Computed values

## PbTiO3 (R3m)
DFT (LDA) results
unit cell volume (hexagonal axes): 179.3 Å³
number of formula units Z: 3

## YPb2NbO6 (C2/m, no. 12)
DFT (r2SCAN) results
unit cell volume: 287.8 Å³
number of formula units Z: 2
volume per atom: 14.39 Å³

## Rb2Na2SeTe (P4mm, no. 99)
MS-PBEl results
conventional cell volume: 214.9 Å³
number of formula units Z: 1

## BiAlO3 (P63/mmc, no. 194)
DFT (r2SCAN) results
unit cell volume: 128.0 Å³
number of formula units Z: 2
volume per atom: 12.80 Å³

## CoPtNi (Imm2, no. 44)
PET-OMat-S (machine-learned potential) results
unit cell volume (6 atoms): 75.41 Å³

## Co8Pt3 (C2/m, no. 12)
DFT (r2SCAN) results
conventional cell volume (22 atoms): 268.8 Å³

## PaNi (Cmcm)
DFT (r2SCAN) results
cell volume V (Z = 4): 146.1 Å³

## ordered Mg0.4Zn0.6S0.8Te0.2 (R3m, no. 160)
DFT (PBEsol) results
unit cell volume (hexagonal axes): 666.4 Å³
number of atoms in the cell: 30
volume per atom: 22.21 Å³

## NbSnS4 (P2/m, no. 10)
optB88-vdW results
volume of the unit cell: 134.8 Å³
number of formula units Z: 1

## Ag (Im-3m)
DFT (PBEsol) results
cell volume: 33.52 Å³
number of atoms in the cell: 2

## CoFe2ReN4 (I-42m, no. 121)
DFT (r2SCAN) results
volume of the unit cell (16 atoms): 185.1 Å³
volume per atom: 11.57 Å³

## RbBiMgPdO6 (P312, no. 149)
r2SCAN+rVV10 results
conventional cell volume (10 atoms): 168.2 Å³

## ordered Hf0.5Zr0.5TiFeRu (P-4m2, no. 115)
SevenNet-l3i5 (machine-learned potential) results
unit cell volume (8 atoms): 123.2 Å³

## RbCdIrCl6 (P312, no. 149)
DFT (r2SCAN) results
cell volume V (Z = 1): 269.4 Å³

## Ca3Ge (Pnma, no. 62)
DFT (PBE) results
conventional cell volume (Z = 4): 517.8 Å³

## RuCu3Ni2 (P3m1, no. 156)
DFT (r2SCAN) results
unit-cell volume (6 atoms): 70.36 Å³